{"formula": "CoNiB", "sg": "Fmmm, No. 69", "xc": "vdW-DF-cx", "net moment [μB/atom]": 0.20}
{"formula": "RuFe₂Ni", "sg": "P4/mmm, No. 123", "xc": "LDA (VWN)", "net moment [μB/atom]": 1.55}
{"formula": "orthorhombic Cu₃AsS₄", "xc": "HSE06", "net moment [μB/atom]": 0.00}
{"formula": "KLa₂Cl₅", "sg": "I4/mcm, No. 140", "xc": "r2SCAN", "net moment [μB/atom]": 0.00}
{"formula": "matlockite (lead chloride fluoride)", "xc": "HSE06", "net moment [μB/atom]": 0.00}
{"formula": "BaZr₂S₃", "sg": "P-3m1, No. 164", "xc": "r2SCAN+rVV10", "net moment [μB/atom]": 0.00}
{"formula": "Be2P2S6", "sg": "P-1", "xc": "r2SCAN+rVV10", "net moment [μB/atom]": 0.00}
{"formula": "Li₂As", "sg": "P-62c, No. 190", "xc": "r2SCAN", "net moment [μB/atom]": 0.00}
{"formula": "InTe", "sg": "R-3m", "xc": "HSE06", "net moment [μB/atom]": 0.00}
{"formula": "nickel", "case": "(111) surface plane, 6.0-Å-thick slab", "xc": "LDA", "remark": "doubtful", "net moment [μB/atom]": 0.72}
{"formula": "K₂BeTiO₄", "sg": "P2₁, No. 4", "xc": "r2SCAN", "net moment [μB/atom]": 0.00}
{"formula": "CsLa₂CuSe₆", "sg": "C2/c, No. 15", "xc": "r2SCAN+rVV10", "net moment [μB/atom]": 0.00}
{"formula": "HgZnGeSe₄", "sg": "I-4, No. 82", "xc": "r2SCAN+rVV10", "net moment [μB/atom]": 0.00}
{"formula": "Na2TlBi", "sg": "Fm-3m", "xc": "PBE", "net moment [μB/atom]": 0.00}
{"formula": "LaRh2Ir3", "sg": "P6/mmm", "xc": "r2SCAN", "net moment [μB/atom]": 0.00}
{"formula": "HoCuSnCl₆", "sg": "R3, No. 146", "xc": "r2SCANh", "remark": "4f moments left out", "net moment [μB/atom]": 0.00}